Calculated properties

Crystal & Space group & Theory & Plasma frequency [eV] & Rms Fermi velocity [×10⁵ m/s] & Resistivity times mean free path [×10⁻¹⁶ Ω m²] & Lowest plasma frequency [eV] & Highest plasma frequency [eV] & Resistivity times mean free path along best axis [×10⁻¹⁶ Ω m²] \\
\hline
Ag6Al & C2/m & DFT (r2SCAN) & 7.88 & 12.5 & 10.2 & 7.29 & 8.25 & 9.27 \\
Sr4PtAg & P4/mmm & DFT (r2SCAN) & 3.14 & 4.82 & 25.9 & 3.09 & 3.26 & 24.4 \\
hexagonal Y$_7$Pt$_5$In$_6$Ge$_3$ & P-6 & DFT (r2SCAN) & 2.46 & 4.52 & 38.9 & 1.06 & 3.98 & 14.8 \\
orthorhombic CaRhAs$_2$ & Pnma & DFT (r2SCAN) & 3.01 & 4.00 & 24.2 & 1.24 & 3.70 & 15.7 \\
monoclinic SrCaN & C2/m & r2SCAN+rVV10 & 2.66 & 5.07 & 35.4 & 0.90 & 3.24 & 23.5 \\
orthorhombic Ni$_2$Pt & Pnma & DFT (r2SCAN) & 5.15 & 3.28 & 8.51 & 4.69 & 5.64 & 7.18 \\
tetragonal Ta$_2$MnCo$_9$ & P4/mmm & DFT (r2SCAN) & 3.21 & 2.52 & 15.3 & 2.72 & 3.42 & 13.1 \\
rhombohedral Mg$_{12}$IrIn$_6$ & R-3 & DFT (r2SCAN) & 3.91 & 6.23 & 21.5 & 3.78 & 3.98 & 21.3 \\